Simulation summary

With DFT-r2SCAN, we obtain for the (102) face of NaAcS$_{2}$ [I4$_{1}$/amd] (remark: perhaps lowered by a distortion) a γ$_{surf}$ of 0.53 J m-2.
With r²SCAN+rVV10 and r²SCAN, we obtain for Ag$_{2}$SiTe$_{2}$Se [Cmc2$_{1}$] a maximum squared thickness-shear coupling factor of 1.0 %, a maximum e$_{31}$,f of a clamped film of 0.12 C/m2 and an energy harvesting figure of merit in the optimum orientation of 0.12 GPa.